DFT results

| compound | space group | system | method | remark | result |
|---|---|---|---|---|---|
| barium zirconium hafnium oxide (BaZrHf₂O₇) | C2, monoclinic | keeping the BaZrTi₂O₇ lattice | HSE | doubtful | hole effective mass (harmonic mean over directions) 2.253 m₀ |
| magnesium tungsten nitride (Mg₃WN₄) | C2/m, monoclinic | (001)-plane biaxial strain: +0.5% | mTASK | - | hole effective mass (harmonic mean over directions) 0.844 m₀ |
| magnesium molybdenum oxide (MgMoO₄) | I4₁/a, tetragonal | - | HSE | doubtful | hole effective mass (harmonic mean over directions) 1.655 m₀ |
| magnesium gallium aluminum oxide (Mg₂GaAl₃O₈) | R3m, rhombohedral | (10-10)-plane biaxial strain: -1.2% | GGA-PBEsol | doubtful | hole effective mass (harmonic mean over directions) 2.158 m₀ |
| PbMn2F6 | P-31m | on the lattice of PbCo2F6 | GGA-PBEsol | doubtful | hole effective mass (harmonic mean over directions) 2.780 m₀ |
| CsTaSBr4 | C2 | - | GGA-PBEsol | - | hole effective mass (harmonic mean over directions) 1.466 m₀; polycrystalline shear modulus in the Voigt-Reuss-Hill approximation 5.93 GPa; modulus of elasticity (Hill average) 14.64 GPa; ν_H 0.234; polycrystalline longitudinal sound velocity 1.863 km s⁻¹ |
| COS | R3m, rhombohedral | under 4.5 GPa | r2SCAN-L | - | hole effective mass (harmonic mean over directions) 2.880 m₀ |
| HgZn₄Se₄Te | Imm2, orthorhombic | - | GGA-PBEsol | - | hole effective mass (harmonic mean over directions) 0.137 m₀; polycrystalline shear modulus in the Voigt-Reuss-Hill approximation 23.95 GPa; modulus of elasticity (Hill average) 63.26 GPa; ν_H 0.320; polycrystalline longitudinal sound velocity 3.854 km s⁻¹ |
| RbPtO₆Br | P312, trigonal | - | TASK | doubtful | hole effective mass (harmonic mean over directions) 5.369 m₀ |
| lithium iridium selenide (LiIrSe₂) | R-3m, rhombohedral | - | BEEF-vdW | - | hole effective mass (harmonic mean over directions) 1.051 m₀; polycrystalline shear modulus in the Voigt-Reuss-Hill approximation 25.11 GPa; modulus of elasticity (Hill average) 65.91 GPa; C11 139.5 GPa; C12 55.44 GPa |
| NiAs-type MgTe | - | (0001)-plane biaxial strain: +4.5% | TPSS | - | hole effective mass (harmonic mean over directions) 0.262 m₀; strain energy per atom 31.27 meV/atom; avg. in-plane stress (+ = tension) 3.919 GPa |
| strontium hafnium fluoride (SrHfF₆) | R-3m, rhombohedral | - | DFT-LDA | doubtful | hole effective mass (harmonic mean over directions) 2.682 m₀ |
| C₂₀H₁₇N₃O₃ | P1, triclinic | under 1.5 GPa | rVV10 | doubtful | hole effective mass (harmonic mean over directions) 7.471 m₀ |
| Mg₆S₃Se₂Te | R3m, rhombohedral | - | r²SCAN | - | hole effective mass (harmonic mean over directions) 0.496 m₀ |
| PbSi₆C₇ | I-4m2, tetragonal | - | rev-vdW-DF2 | - | hole effective mass (harmonic mean over directions) 0.825 m₀ |
| Al₆P₃As₂Sb | P-4m2, tetragonal | - | r²SCAN | - | hole effective mass (harmonic mean over directions) 0.387 m₀ |